Computed values

Compound  Symmetry  Method  Result
vacancy-ordered double perovskite Cs2HfI6  -  r2SCAN  unit cell volume (36 atoms) 1642 Å³
Bi2Sb2Se3Te3  Cm  PBE+D3(BJ)  unit cell volume 595.4 Å³; number of formula units Z 2; volume per atom 29.77 Å³